ordered Ba$_{0.5}$Sr$_{0.5}$HBr$_{2}$ (Pm)
functional: rSCAN
remark: doubtful: it includes the strain energy of another functional's geometry
mixing enthalpy with respect to Pm BaHBr$_{2}$ and Pm SrHBr$_{2}$: -0.579 meV/atom